Computed values

Co5Pt (space group Cmmm, No. 65) by r²SCAN → magnetic moment per atom 1.65 Bohr magnetons per atom
Co3PdSe8 (space group C2/m, No. 12) by r²SCAN+rVV10 → magnetic moment per atom 0.00 Bohr magnetons per atom